rubidium hexafluorotantalate (RbTaF6) (space group P6_3/mmc, #194); DFT-r2SCAN; density ρ: 3.00 g/cm³; formation energy ΔE_cp relative to the most competing phases: 27 meV/atom; atomisation energy per atom: 5.21 eV per atom
Lu2HO2F (space group P4_2mc, #105); r²SCAN+rVV10; density ρ: 9.44 g/cm³; formation energy ΔE_cp relative to the most competing phases: 54 meV/atom; atomisation energy per atom: 6.32 eV per atom
NaB2F7 (space group C2/c, #15), no spin; DFT-PBE; density ρ: 2.05 g/cm³; atomisation energy per atom: 5.07 eV per atom
cesium auride (CsAu) (space group Pm-3m, #221), +2.4% biaxial strain in the (110) plane; DFT-PBEsol; density ρ: 7.415 g/cm³; average distance from each atom to its closest neighbor: 3.588 Å; smallest first-neighbour distance of gold: 3.588 Å; largest Au–ligand distance in the first coordination shell: 3.681 Å; strain perpendicular to the (110) plane: -1.482 %; vs experiment: unstrained CsAu (CsCl type, Pm-3m): density = 7.065 g/cm³
CsAuBrCl2 (space group Imm2, #44); r²SCAN+rVV10; density ρ: 5.25 g/cm³; atomisation energy per atom: 2.96 eV per atom
lithium osmium aluminum silicide (LiOsAlSi) (space group F-43m, #216); DFT-PBE; density ρ: 7.98 g/cm³; atomisation energy per atom: 4.81 eV per atom; D(E_F): 0.59 per eV per atom
intermetallic Na13Hg5 (space group I4/m, #87); DFT-PBE; density ρ: 4.02 g/cm³; formation energy ΔE_cp relative to the most competing phases: 6 meV/atom; atomisation energy per atom: 1.00 eV per atom; D(E_F): 0.38 per eV per atom
antiperovskite La3InN (space group Pm-3m, #221); r²SCAN+rVV10; density ρ: 6.76 g/cm³; atomisation energy per atom: 5.09 eV per atom; D(E_F): 0.44 per eV per atom; vs experiment: density = 6.821 g/cm³ (cubic, calculated from X-ray lattice parameter)
barium lead iodide (Ba2PbI6) (space group Immm, #71); r²SCAN+rVV10; density ρ: 5.15 g/cm³; formation energy ΔE_cp relative to the most competing phases: 69 meV/atom; atomisation energy per atom: 3.38 eV per atom
NaBiO2 (space group Fdd2); r²SCAN+rVV10; density ρ: 7.30 g/cm³; formation energy ΔE_cp relative to the most competing phases: 40 meV/atom; atomisation energy per atom: 3.83 eV per atom
Mn2CrO4 (space group Fd-3m); DFT-r2SCAN; density ρ: 4.89 g/cm³; formation energy ΔE_cp relative to the most competing phases: 222 meV/atom; atomisation energy per atom: 5.04 eV per atom
(C2H8N)2(Br2)Br2 (space group C2/m, #12); r²SCAN+rVV10; density ρ: 2.25 g/cm³; formation energy ΔE_cp relative to the most competing phases: 80 meV/atom; atomisation energy per atom: 3.53 eV per atom
KCoAsO4 (space group R-3, #148); r²SCAN+U; density ρ: 3.73 g/cm³; formation energy ΔE_cp relative to the most competing phases: -47 meV/atom
intermetallic FeBe3 (space group P4/mmm, #123); DFT-r2SCAN; density ρ: 4.08 g/cm³; atomisation energy per atom: 4.14 eV per atom; D(E_F): 0.236 per eV per atom
Sc2Ti3CuSn3 (space group P63/mcm); DFT-PBE; density ρ: 6.17 g/cm³; formation energy ΔE_cp relative to the most competing phases: 78 meV/atom; atomisation energy per atom: 4.51 eV per atom; D(E_F): 1.04 per eV per atom
intermetallic Li15Gd2Cu3 (space group P4/mmm, #123); DFT-r2SCAN; density ρ: 2.51 g/cm³; formation energy ΔE_cp relative to the most competing phases: 32 meV/atom; atomisation energy per atom: 2.18 eV per atom; D(E_F): 0.43 per eV per atom
manganese thiogallate (MnGa2S4) (space group I-4, #82); DFT-r2SCAN; density ρ: 3.50 g/cm³; formation energy ΔE_cp relative to the most competing phases: -27 meV/atom; atomisation energy per atom: 3.88 eV per atom; vs experiment: MnGa2S4 (α, C2/c): density = 3.6 g/cm³ (X-ray density)
MgThN2 (space group P3m1); DFT-r2SCAN; density ρ: 7.26 g/cm³; atomisation energy per atom: 5.67 eV per atom
intermetallic Gd3Ni2 (space group R-3, #148); DFT-r2SCAN; density ρ: 8.56 g/cm³; formation energy ΔE_cp relative to the most competing phases: 17 meV/atom; atomisation energy per atom: 4.51 eV per atom; D(E_F): 0.73 per eV per atom
manganese carbodiimide (MnCN2) (space group Pnnm, #58); DFT-r2SCAN; density ρ: 3.60 g/cm³; atomisation energy per atom: 5.36 eV per atom
BiCrO3 (space group C2); PBE+U; density ρ: 6.58 g/cm³; vs experiment: BiCrO3 (perovskite, C2/c): density = 8.715 g/cm³ (from unit-cell volume)
thorium magnesium arsenide (ThMg4As4) (space group P-3m1, #164); r²SCAN+rVV10; density ρ: 4.59 g/cm³; formation energy ΔE_cp relative to the most competing phases: 148 meV/atom; atomisation energy per atom: 3.71 eV per atom; D(E_F): 0.38 per eV per atom
Rb2Zn3TeS3 (space group Cc, #9); r²SCAN+rVV10; density ρ: 4.23 g/cm³; formation energy ΔE_cp relative to the most competing phases: 32 meV/atom; atomisation energy per atom: 3.10 eV per atom
Ba3Ir4Si4 (space group I-43m); DFT-PBEsol; density ρ: 9.55 g/cm³; D(E_F): 0.62 per eV per atom
cesium cobalt fluoride (CsCoF4) (space group Pmma, #51); r²SCAN+U; density ρ: 4.56 g/cm³
cesium gold thallium germanide (Cs2AuTlGe4) (space group Pmmn, #59); r²SCAN+rVV10; density ρ: 5.87 g/cm³; formation energy ΔE_cp relative to the most competing phases: 97 meV/atom; atomisation energy per atom: 3.14 eV per atom
Y2SbO2 (space group I4/mmm); r²SCAN+rVV10; density ρ: 5.68 g/cm³; formation energy ΔE_cp relative to the most competing phases: -28 meV/atom; atomisation energy per atom: 6.45 eV per atom; D(E_F): 0.13 per eV per atom
cesium zirconate (Cs2ZrO3) (space group Cmcm, #63); r²SCAN+rVV10; density ρ: 5.27 g/cm³; formation energy ΔE_cp relative to the most competing phases: -82 meV/atom; atomisation energy per atom: 5.41 eV per atom; vs experiment: density = 5.2 g/cm³ (orthorhombic, theoretical (X-ray) density)
terbium copper tin selenide (Tb3CuSnSe7) (space group P6_3, #173); DFT-r2SCAN; density ρ: 6.85 g/cm³; formation energy ΔE_cp relative to the most competing phases: 18 meV/atom; vs experiment: density = 7.0319 g/cm³ (hexagonal, calculated from lattice parameters)
strontium calcium manganese nitride (SrCaMn4N4) (space group P-3m1, #164); r²SCAN+rVV10; density ρ: 5.13 g/cm³; atomisation energy per atom: 4.46 eV per atom
Na5CuO2S (space group P4/mmm, #123); DFT-r2SCAN; density ρ: 2.43 g/cm³; formation energy ΔE_cp relative to the most competing phases: -14 meV/atom; atomisation energy per atom: 3.26 eV per atom
calcium manganite (CaMnO3) (space group R-3, #148); r²SCAN+rVV10; density ρ: 4.18 g/cm³; atomisation energy per atom: 5.47 eV per atom